Computed values

- C10H10N4O8U (P-1): r²SCAN+rVV10 shortest O–H bond length 0.97 Å, shortest C–H bond length 1.08 Å, shortest C–O bond length 1.23 Å, shortest C–N bond length 1.33 Å, shortest U–O bond length 1.77 Å
- ordered Ga$_{0.4}$Al$_{0.6}$ (#166): DFT (r2SCAN) Al–Al nearest-neighbor distance 2.82 Å, shortest Ga–Al bond length 2.84 Å
- Mg6Rh5Ga (Immm): DFT (r2SCAN) shortest Mg–Rh bond length 2.61 Å, shortest Mg–Ga bond length 2.80 Å
- Mn$_2$CrSe$_4$ (#2): DFT (r2SCAN) shortest Mn–Se bond length 2.49 Å, shortest Cr–Se bond length 2.53 Å
- Nb2V4C3S3 (C2/c): DFT (r2SCAN) shortest V–C bond length 2.03 Å, shortest Nb–C bond length 2.17 Å, shortest V–S bond length 2.49 Å
- NiPt3Al (Cmcm): DFT (r2SCAN) shortest Pt–Al bond length 2.58 Å, shortest Ni–Pt bond length 2.59 Å
- Fe$_2$CoPtN (#123): DFT (r2SCAN) shortest Co–N bond length 1.88 Å, shortest Fe–N bond length 1.94 Å, shortest Fe–Pt bond length 2.70 Å
- La$_2$Mg$_4$NiIr (#38): DFT (r2SCAN) shortest Mg–Ni bond length 2.74 Å, shortest Mg–Ir bond length 2.75 Å, shortest La–Ni bond length 2.94 Å, shortest La–Ir bond length 2.97 Å
- InGa7Sn2 (Cmmm): DFT (r2SCAN) Ga–Ga nearest-neighbor distance 2.57 Å, shortest Ga–Sn bond length 2.93 Å, shortest In–Ga bond length 3.06 Å
- Y2Ni2Ir5 (R-3m): DFT (r2SCAN) shortest Ni–Ir bond length 2.50 Å, Ir–Ir nearest-neighbor distance 2.60 Å, shortest Y–Ir bond length 3.01 Å, shortest Y–Ni bond length 3.03 Å
- Cs2CeSc2Se6 (C2/m): r²SCAN+rVV10 shortest Sc–Se bond length 2.73 Å, shortest Ce–Se bond length 2.84 Å, shortest Cs–Se bond length 3.54 Å
- Na$_3$PaU$_2$Se$_6$ (#12): r²SCAN+rVV10 shortest Pa–Se bond length 2.90 Å, shortest U–Se bond length 2.94 Å, shortest Na–Se bond length 2.98 Å
- ScMg$_{14}$In (#123): DFT (r2SCAN) shortest Sc–Mg bond length 3.15 Å, Mg–Mg nearest-neighbor distance 3.16 Å, shortest Mg–In bond length 3.18 Å
- Sc$_3$ZrSn$_2$N$_2$ (#156): DFT (r2SCAN) shortest Sc–N bond length 2.21 Å, shortest Zr–N bond length 2.31 Å, shortest Sc–Sn bond length 3.07 Å
- HfTi$_2$Zn$_3$ (#123): DFT (r2SCAN) shortest Ti–Zn bond length 2.70 Å, shortest Hf–Zn bond length 2.84 Å
- Ca$_2$Pt$_3$AuSi$_4$ (#115): DFT (r2SCAN) shortest Pt–Si bond length 2.40 Å, shortest Au–Si bond length 2.51 Å, shortest Ca–Si bond length 3.22 Å
- Ce$_2$PaHfN$_4$ (#10): DFT (r2SCAN) shortest Hf–N bond length 2.24 Å, shortest Pa–N bond length 2.36 Å, shortest Ce–N bond length 2.53 Å
- Ca4PtBiO (I4mm): r²SCAN+rVV10 shortest Ca–O bond length 2.31 Å, shortest Ca–Pt bond length 2.85 Å, shortest Ca–Bi bond length 3.17 Å
- SmDy$_2$YN$_4$ (#10): DFT (r2SCAN) shortest Dy–N bond length 2.44 Å, shortest Y–N bond length 2.47 Å, shortest Sm–N bond length 2.49 Å
- La3RuC3 (Cmcm): DFT (r2SCAN) shortest Ru–C bond length 1.90 Å, shortest La–C bond length 2.55 Å
- CuMnSn2Se5 (Cmc21): DFT (r2SCAN) shortest Cu–Se bond length 2.36 Å, shortest Mn–Se bond length 2.51 Å, shortest Sn–Se bond length 2.70 Å
- orthorhombic Ba2LaGaS5 (#36): r²SCAN+rVV10 shortest Ga–S bond length 2.21 Å, shortest La–S bond length 2.76 Å, shortest Ba–S bond length 3.12 Å
- NaP$_3$O$_8$ (#12): DFT (r2SCAN) shortest P–O bond length 1.47 Å, shortest Na–O bond length 2.41 Å
- In$_2$SnS$_4$ (#63): DFT (r2SCAN) shortest In–S bond length 2.55 Å, shortest Sn–S bond length 2.70 Å
- Ca$_2$NiFeO$_6$ (#12): r²SCAN+U shortest Fe–O bond length 1.88 Å, shortest Ni–O bond length 1.91 Å, shortest Ca–O bond length 2.31 Å
- Cs$_2$RbPuF$_6$ (#225): DFT (r2SCAN) shortest Pu–F bond length 2.27 Å, shortest Rb–F bond length 2.66 Å, shortest Cs–F bond length 3.49 Å
- KCu2H3S2O10 (C2/m): DFT (r2SCAN) shortest H–O bond length 0.98 Å, shortest S–O bond length 1.45 Å, shortest Cu–O bond length 1.95 Å, shortest K–O bond length 2.73 Å
- CaMg$_4$Ag (#51): DFT (r2SCAN) shortest Mg–Ag bond length 2.71 Å, shortest Ca–Ag bond length 3.07 Å
- Ca5Pb3 (P63/mcm): DFT (r2SCAN) shortest Ca–Pb bond length 3.22 Å
- RuSbP (#31): DFT (r2SCAN) shortest Ru–P bond length 2.36 Å, shortest Sb–P bond length 2.58 Å
- SrZnCl$_4$ (#88): r²SCAN+rVV10 shortest Zn–Cl bond length 2.28 Å, shortest Sr–Cl bond length 2.96 Å
- Nb6VSn (Cmmm): DFT (r2SCAN) shortest Nb–V bond length 2.71 Å, Nb–Nb nearest-neighbor distance 2.82 Å, shortest Nb–Sn bond length 2.87 Å